DFT results

compound; space group; case; theory; remark; result; lab value
CaAl2Sb2O7; R32; holes; r2SCAN+SOC; -; "Seebeck coefficient S at T = 900 K and doping concentration 1e+18 cm⁻³ 801 μV K⁻¹; Seebeck coefficient S at T = 900 K and doping concentration 1e+19 cm⁻³ 603 μV K⁻¹; Seebeck coefficient S at T = 900 K and doping concentration 1e+20 cm⁻³ 406 μV K⁻¹; Seebeck coefficient S at T = 900 K and doping concentration 1e+21 cm⁻³ 220 μV K⁻¹"; -
rhombohedral CsAg4Mn3Cl12; R32, rhombohedral; -; r2SCAN+U+rVV10; -; DOS at E_F 0.46 per eV per atom; -
CoRhZrTe6; Pm; -; r2SCAN+rVV10; -; "maximum local magnetic moment 1.40 μ_B; abs((N_↑ − N_↓)/(N_↑ + N_↓)) at E_F 27 %"; -
tetragonal Li2CaUF8; I-4, tetragonal; -; r2SCAN+U; -; volume 12.5 A^3/atom; -
orthorhombic Ti2N2S; Cmc2_1, orthorhombic; (0 1 0) surface plane, 11.8 Å slab; optB88-vdW; -; surface ionisation energy 6.05 eV; -
orthorhombic MnGeO4; Pmn2_1, orthorhombic; -; r2SCAN+U; -; "maximum local magnetic moment 2.55 μ_B; saturation magnetisation μ_0M_s 0.00 T; energy gain of the FM state over the most stable alternative spin configuration -15 meV per magnetic atom"; -
interface between YIn3 and GaN(10-10); -; -; r2SCAN with HSE06 band edges; this method failed its lab check; "φ_Bn 1.01 eV; φ_Bp 2.14 eV"; -
orthorhombic IF3; Cmc2_1, orthorhombic; P = 1 GPa; DFT (LDA); doubtful: it relaxed to a cell whose proportions differ from the given one's by over 8%; lowest optical phonon frequency at Γ (imaginary shown as negative) 100.5 cm-1; -
tetragonal CeSi2; I4_1/amd, tetragonal; (1 1 0) surface plane, 10.0 Å slab; r2SCAN+SOC; -; computed E_g 0.00 eV; bulk CeSi2 (ThSi2 type, I41/amd): band gap = 0 eV (a metal, no gap)
monoclinic Cd3Tl2Sb3; C2/m, monoclinic; -; r2SCAN+rVV10; -; "modulus of rigidity (G) 14.4 GPa; E 38.8 GPa; negative ratio of transverse to axial strain 0.35; mass density 7.91 g/cm3; K 43.0 GPa; universal anisotropy index (5G_V/G_R + K_V/K_R − 6) 1.0"; -
rhombohedral Ba3Sc4O9; R-3m, rhombohedral; K_Ba, 6c site (0, 0, 0.42); hybrid DFT (HSE06); further charges may be stable; "(+/0) thermodynamic transition level above the valence band edge 0.28 eV; (+/0) thermodynamic transition level below the conduction band edge 4.67 eV; (0/-) thermodynamic transition level above the valence band edge 0.34 eV; (0/-) thermodynamic transition level below the conduction band edge 4.62 eV"; -
cotunnite-type SnCl2; Pnma; -; LAK; -; computed E_g 3.62 eV; band gap = 3.9 eV